First-principles data

Compound  Space group  Method  Result
ceria (CeO2)  Fm-3m  r²SCAN  αe 3.67; Eb (electron polaron) 260 meV; Fröhlich α (holes) 1.89; h⁺ polaron binding energy 130 meV; hole-polaron mass m_pol 2.1 m_0; mean energy of the longitudinal polar phonons 67 meV
tetragonal Cu5Zn4  I4/mmm  r²SCAN  heat of formation -0.08 eV/atom